Computed values

Calculations on monoclinic Pt3Ge (platinum germanide) (C2/m, no. 12) (pH: 0) with DFT-r2SCAN yield a r2SCAN adsorption potential U_ads(*OH) of 0.38 V and a DFT-r2SCAN electrosorption valency of *OH of -1.0.